## tetragonal Sr₅Pb₃ [I4/mcm, no. 140], temperature: 300, doping: 20
r²SCAN results
computed bandgap including spin-orbit coupling (negative if the bands overlap): -0.19 eV